DFT results

rubidium molybdate(100) surface (space group Fd-3m)
functional: DFT (r2SCAN)
E_surf: 0.25 J m⁻²

NaSc₂S₃(10-13) surface (space group P-3m1)
functional: DFT (r2SCAN)
E_surf: 0.59 J m⁻²

SrNi₂Fe(PO₄)₃(110) surface (space group Imma), top layer half a plane of Fe, then O
functional: r2SCAN+U
E_surf: 0.96 J m⁻²

TlInCl₂(221) surface (space group P4mm)
functional: r2SCAN+rVV10
E_surf: 0.30 J m⁻²

Hf₂GeO₆(100) surface (space group P4₂/mnm)
functional: DFT (r2SCAN)
E_surf: 1.35 J m⁻²

GaGeO₃(31-1) surface (space group C2/c)
functional: DFT (r2SCAN)
E_surf: 0.25 J m⁻²

CaLaNiCu (space group Amm2), (010) surface, 3.9 Å film
functional: SevenNet-l3i5 (machine-learned potential)
E_surf: 0.68 J m⁻²

Ca₅Au₂(001) surface (space group C2/c), 11.4 Å thick film
functional: r2SCAN+D3(BJ)-ATM
E_surf: 0.77 J m⁻²

LaYGe₃(001) surface (space group Cmcm), 4.0 Å thick film
functional: hybrid DFT (HSE06)
remark: doubtful: it includes the strain energy of another functional's geometry
E_surf: 0.96 J m⁻²

ZnSnSbP(11-1) surface (space group Cc)
functional: r2SCAN+rVV10
remark: may be polar
E_surf: 0.80 J m⁻²

Tm(SeO₃)Cl(101) surface (space group Pnma), top layer O (out of SeO), then Se (out of SeO) and Cl
functional: DFT (r2SCAN)
E_surf: 0.55 J m⁻²

Nb₂AuAl₃(001) surface (space group P4/mmm)
functional: r2SCAN+rVV10
E_surf: 1.39 J m⁻²

AcRhSi₃(010) surface (space group C2/m)
functional: DFT (r2SCAN)
E_surf: 1.08 J m⁻²

cadmium sulphide(10-10) surface (space group P6₃mc), top layer half a plane of Cd₂S₂, then CdS
functional: r2SCAN+rVV10
E_surf: 0.70 J m⁻²

Cs2PdH4 (space group P42/mnm), (201) surface, ending in H over half a plane of Cs, H and Pd
functional: r2SCAN+rVV10
E_surf: 0.22 J m⁻²

BaCr₂(P₂O₇)₂(01-1) surface (space group P-1), top layer O (out of CrO), then Cr (out of CrO) and O
functional: r2SCAN+U
E_surf: 0.88 J m⁻²